Calculations on recoil-free γ-ray resonance absorption by tin-119 in ordered Sn₀.₅Si₀.₅Se₂ (P4̄2c) with r2SCAN+rVV10 yield a δIS (Sn, rel. to CaSnO₃ or SnO₂) of 1.65 mm/s, an electric quadrupole splitting at the tin nucleus of -0.31 mm/s, an EFG tensor eigenvalue Vzz for Sn of 3.75 ×10²¹ V/m² and an EFG asymmetry (Sn) of 0.00.
Calculations on the 119Sn Mössbauer spectrum of Y2Ga2Sn (P4/mbm) with r2SCAN yield a δIS (Sn, rel. to CaSnO₃ or SnO₂) of 1.78 mm/s, an electric quadrupole splitting at the tin nucleus of 1.05 mm/s, an EFG tensor eigenvalue Vzz for Sn of -12.6 ×10²¹ V/m² and an EFG asymmetry (Sn) of 0.00.
Calculations on the 119Sn Mössbauer spectrum of CaIn2SnO6 (R3) with r2SCAN yield a δIS (Sn, rel. to CaSnO₃ or SnO₂) of 0.20 mm/s, an electric quadrupole splitting at the tin nucleus of -0.15 mm/s, an EFG tensor eigenvalue Vzz for Sn of 1.80 ×10²¹ V/m² and an EFG asymmetry (Sn) of 0.00.
With r2SCAN+rVV10, we obtain for recoil-free γ-ray resonance absorption by tin-119 in ordered Sn₀.₁₂₅Ge₀.₈₇₅Te (R3m) a δIS (Sn, rel. to CaSnO₃ or SnO₂) of 3.31 mm/s, an electric quadrupole splitting at the tin nucleus of 0.21 mm/s, an EFG tensor eigenvalue Vzz for Sn of -2.48 ×10²¹ V/m² and an EFG asymmetry (Sn) of 0.00.
With r2SCAN, we obtain for the 119Sn Mössbauer spectrum of CrMn2SnN (P4/mmm) a δIS (Sn, rel. to CaSnO₃ or SnO₂) of 1.75 mm/s, an electric quadrupole splitting at the tin nucleus of 0.07 mm/s, an EFG tensor eigenvalue Vzz for Sn of -0.81 ×10²¹ V/m² and an EFG asymmetry (Sn) of 0.00.
With r2SCAN+rVV10, we obtain for recoil-free γ-ray resonance absorption by tin-119 in BaSrSnSe₄ (Ama2) a δIS (Sn, rel. to CaSnO₃ or SnO₂) of 1.52 mm/s, an electric quadrupole splitting at the tin nucleus of -0.27 mm/s, an EFG tensor eigenvalue Vzz for Sn of 3.02 ×10²¹ V/m² and an EFG asymmetry (Sn) of 0.71.
With r2SCAN+rVV10, we obtain for recoil-free γ-ray resonance absorption by tin-119 in SnN₂S₂ (C2/m) a δIS (Sn, rel. to CaSnO₃ or SnO₂) of 1.07 mm/s, an electric quadrupole splitting at the tin nucleus of -0.07 mm/s, an EFG tensor eigenvalue Vzz for Sn of 0.85 ×10²¹ V/m² and an EFG asymmetry (Sn) of 0.05.
With r2SCAN, we obtain for recoil-free γ-ray resonance absorption by tin-119 in Ca₂InSn (P4/mmm) a δIS (Sn, rel. to CaSnO₃ or SnO₂) of 2.24 mm/s, an electric quadrupole splitting at the tin nucleus of 0.11 mm/s, an EFG tensor eigenvalue Vzz for Sn of -1.39 ×10²¹ V/m² and an EFG asymmetry (Sn) of 0.00.